Computed values

r2SCAN+D4 run on CdZn2Se3 [P2_1/m] finished: unit cell volume = 282.7 Å³, number of atoms in the cell = 12, volume per atom = 23.55 Å³